{"compound": "rhombohedral Ba3AgSbO6", "space_group": "R-3c", "method": "r2SCAN", "energy spacing of the two uppermost valence bands [eV]": 0.00}
{"compound": "Ra2PoF8", "space_group": "Imm2", "method": "r2SCAN", "energy spacing of the two uppermost valence bands [eV]": 0.51}
{"compound": "Nd4PdO7", "space_group": "P-1", "method": "r2SCAN", "energy spacing of the two uppermost valence bands [eV]": 0.01}
{"compound": "triclinic C21H16OS", "space_group": "P-1", "method": "r²SCAN+rVV10", "energy spacing of the two uppermost valence bands [eV]": 0.13}
{"compound": "monoclinic Rb3Ca2PaS6", "space_group": "C2/m", "method": "r²SCAN+rVV10", "energy spacing of the two uppermost valence bands [eV]": 0.04}
{"compound": "PbBiIO6", "space_group": "P312", "method": "r2SCAN", "energy spacing of the two uppermost valence bands [eV]": 0.89}
{"compound": "triclinic C15H12N2O", "space_group": "P-1", "method": "r²SCAN+rVV10", "energy spacing of the two uppermost valence bands [eV]": 0.06}
{"compound": "BaCaZnBi2", "space_group": "Cmc21", "method": "r²SCAN+rVV10", "energy spacing of the two uppermost valence bands [eV]": 0.00}
{"compound": "trigonal ordered LiBa0.5Ca0.5As", "space_group": "P-3m1", "method": "r2SCAN", "energy spacing of the two uppermost valence bands [eV]": 0.18}
{"compound": "hexagonal K2CeSi3O9", "space_group": "P6_3/m", "method": "r2SCAN", "energy spacing of the two uppermost valence bands [eV]": 0.00}
{"compound": "tetragonal BaSr2CaSb2O", "space_group": "I4mm", "method": "r²SCAN+rVV10", "energy spacing of the two uppermost valence bands [eV]": 0.00}
{"compound": "monoclinic Na2BiScS4", "space_group": "P2/m", "method": "r2SCAN", "energy spacing of the two uppermost valence bands [eV]": 0.66}
{"compound": "trigonal Rb3PbMg2F9", "space_group": "P-3m1", "method": "r2SCAN", "energy spacing of the two uppermost valence bands [eV]": 1.52}
{"compound": "In3AsSe3", "space_group": "Pmn21", "method": "r²SCAN+rVV10", "energy spacing of the two uppermost valence bands [eV]": 0.04}
{"compound": "monoclinic Na2LaHoTe4", "space_group": "P2/m", "method": "r²SCAN+rVV10", "energy spacing of the two uppermost valence bands [eV]": 0.00}
{"compound": "monoclinic C12H24N2O2", "space_group": "P2_1/c", "method": "r²SCAN+rVV10", "energy spacing of the two uppermost valence bands [eV]": 0.00}
{"compound": "ternary skutterudite Rh2Ge3S3", "space_group": "R-3", "method": "r2SCAN", "energy spacing of the two uppermost valence bands [eV]": 0.96}
{"compound": "tetragonal SrBe(OH)4", "space_group": "I4_1/acd", "method": "r2SCAN", "energy spacing of the two uppermost valence bands [eV]": 0.00}
{"compound": "cubic Rb2CaGeBr6", "space_group": "Fm-3m", "method": "r²SCAN+rVV10", "energy spacing of the two uppermost valence bands [eV]": 0.78}
{"compound": "monoclinic Tl2Pb2TeO6", "space_group": "C2/m", "method": "r2SCAN", "energy spacing of the two uppermost valence bands [eV]": 0.12}
{"compound": "monoclinic RbGaCl3", "space_group": "P2_1/c", "method": "r²SCAN+rVV10", "energy spacing of the two uppermost valence bands [eV]": 0.00}
{"compound": "K4P2S6·4H2O", "space_group": "P21/c", "method": "r2SCAN", "energy spacing of the two uppermost valence bands [eV]": 0.00}
{"compound": "orthorhombic RaPbSi2O6", "space_group": "Cmcm", "method": "r2SCAN", "energy spacing of the two uppermost valence bands [eV]": 0.00}
{"compound": "tetragonal Rb2AuBr5", "space_group": "I4mm", "method": "r²SCAN+rVV10", "energy spacing of the two uppermost valence bands [eV]": 0.00}
{"compound": "Heusler Fe2TiGe", "method": "r2SCAN", "energy spacing of the two uppermost valence bands [eV]": 0.00}
{"compound": "monoclinic Li2ScInO4", "space_group": "P2/m", "method": "r2SCAN", "energy spacing of the two uppermost valence bands [eV]": 0.00}
{"compound": "lithium sodalite (Li4Al3Si3O12Cl)", "method": "r2SCAN", "energy spacing of the two uppermost valence bands [eV]": 0.00}